Simulation summary

* HfSiO4 (I41/amd), -3% biaxial strain in the (001) plane: HSE06+BSE binding energy of the lowest direct exciton 0.907 eV, energy of the lowest bright exciton 6.901 eV, refractive index at 589 nm with excitons 2.024
* Li₂TeCl₆ (P-31m, No. 162): HSE06+BSE binding energy of the lowest direct exciton 0.643 eV, energy of the lowest bright exciton 2.934 eV, refractive index at 589 nm with excitons 2.250
* InNbO₄ (indium niobate) (Cmmm, No. 65): HSE06+BSE binding energy of the lowest direct exciton 0.523 eV, refractive index at 589 nm with excitons 2.284
* cesium aluminum hydride (Cs₂AlH₅) (P4/mmm, No. 123): HSE06+BSE binding energy of the lowest direct exciton 0.912 eV, refractive index at 589 nm with excitons 2.016